Computed values

At the PBEsol+DMFT level, Co₃Al₂ in R-3m (under uniaxial strain of +1.6% in the [0001] direction) shows an electronic heat capacity coefficient of 50.70 mJ/(mol K²).
At the r2SCAN level, La₃Zn₃Al₂ in Cmcm shows an energy above the ground-state hull of 19 meV/atom, an E_coh per atom of 3.35 eV/atom, a N(EF) of 0.61 per eV per atom, a band-structure Sommerfeld coefficient γ_band of 11.52 mJ/(mol K²) and a mass density of 5.74 g/cc.
According to r²SCAN+rVV10, Ti₂CBi in Pmmn has an energy above the ground-state hull of 0.0 meV/atom, an E_coh per atom of 5.71 eV/atom, a N(EF) of 0.36 per eV per atom, a band-structure Sommerfeld coefficient γ_band of 3.36 mJ/(mol K²), a mass density of 7.47 g/cc and an energy of formation including the spin-orbit interaction of -0.678 eV/atom.
According to r2SCAN, Mg₂PdCuGe₂ in Ibam has an energy above the ground-state hull of 39 meV/atom, an E_coh per atom of 3.52 eV/atom, a N(EF) of 0.37 per eV per atom, a band-structure Sommerfeld coefficient γ_band of 5.22 mJ/(mol K²) and a mass density of 5.91 g/cc.
According to r2SCAN, YScRuPt in F-43m has an energy above the ground-state hull of 97 meV/atom, an E_coh per atom of 5.90 eV/atom, a N(EF) of 0.34 per eV per atom, a band-structure Sommerfeld coefficient γ_band of 3.24 mJ/(mol K²), a mass density of 9.63 g/cc and an energy of formation including the spin-orbit interaction of -0.854 eV/atom.
At the r2SCAN level, Ca₂Fe₆P₅ in I4/mmm shows an energy above the ground-state hull of 44 meV/atom, an E_coh per atom of 4.39 eV/atom, a N(EF) of 0.35 per eV per atom, a band-structure Sommerfeld coefficient γ_band of 10.9 mJ/(mol K²) and a mass density of 4.74 g/cc.
According to PBEsol+DMFT, Mg₂ScPd (110) in F-43m (4.7 Å slab) has an electronic heat capacity coefficient of 15.260 mJ/(mol K²).
According to r2SCAN, ZrVP in Pnma has a lattice vibrational entropy at 50 K of 2.1 J/(mol K), a lattice vibrational entropy at 100 K of 13.8 J/(mol K), a lattice vibrational entropy at 200 K of 44.1 J/(mol K), a lattice vibrational entropy at 298 K of 68.4 J/(mol K), a lattice vibrational entropy at 600 K of 117.0 J/(mol K) and a lattice vibrational entropy at 1000 K of 154.2 J/(mol K).
At the r2SCAN level, Ta₅Ge₃ in I4/mcm shows a lattice vibrational entropy at 50 K of 25.6 J/(mol K), a lattice vibrational entropy at 100 K of 92.0 J/(mol K), a lattice vibrational entropy at 200 K of 200.8 J/(mol K), a lattice vibrational entropy at 298 K of 273.6 J/(mol K), a lattice vibrational entropy at 600 K of 408.8 J/(mol K) and a lattice vibrational entropy at 1000 K of 510.4 J/(mol K).
According to r2SCAN, Y₂Ni₃PtGa₄ in P-4m2 has an energy above the ground-state hull of 35 meV/atom, an E_coh per atom of 4.64 eV/atom, a N(EF) of 0.58 per eV per atom, a band-structure Sommerfeld coefficient γ_band of 13.8 mJ/(mol K²), a mass density of 8.36 g/cc and an energy of formation including the spin-orbit interaction of -0.715 eV/atom.
At the r2SCAN level, Hf2Nb2Au in I4/mmm shows an energy above the ground-state hull of 3 meV/atom, an E_coh per atom of 6.08 eV/atom, a N(EF) of 0.74 per eV per atom, a band-structure Sommerfeld coefficient γ_band of 8.70 mJ/(mol K²), a mass density of 12.83 g/cc and an energy of formation including the spin-orbit interaction of -0.291 eV/atom.
At the r²SCAN+rVV10 level, Y4C2Se in R-3m shows an energy above the ground-state hull of 26 meV/atom, an E_coh per atom of 6.05 eV/atom, a N(EF) of 0.38 per eV per atom, a band-structure Sommerfeld coefficient γ_band of 6.30 mJ/(mol K²) and a mass density of 5.03 g/cc.
According to PBEsol+DMFT, Nb5W in Cmmm has an electronic heat capacity coefficient of 19.038 mJ/(mol K²).
At the r2SCAN level, ZnO₂ (zinc peroxide) in Pa-3 shows a Cv (T = 50 K) of 7.2 J/(mol K), a Cv (T = 100 K) of 23.1 J/(mol K), a Cv (T = 200 K) of 46.5 J/(mol K), a Cv (T = 298 K) of 57.6 J/(mol K), a Cv (T = 600 K) of 69.3 J/(mol K) and a Cv (T = 1000 K) of 72.6 J/(mol K).
At the r2SCAN level, Ca₅Au₄Zn in P4/mmm shows an energy above the ground-state hull of 53 meV/atom, an E_coh per atom of 3.25 eV/atom, a N(EF) of 0.71 per eV per atom, a band-structure Sommerfeld coefficient γ_band of 16.8 mJ/(mol K²), a mass density of 7.41 g/cc and an energy of formation including the spin-orbit interaction of -0.703 eV/atom.
At the r²SCAN+U level, CoIrO₄ in Cmmm shows an energy above the ground-state hull of 15 meV/atom, a N(EF) of 0.25 per eV per atom, a band-structure Sommerfeld coefficient γ_band of 3.60 mJ/(mol K²), a mass density of 8.37 g/cc and an energy of formation including the spin-orbit interaction of -1.061 eV/atom.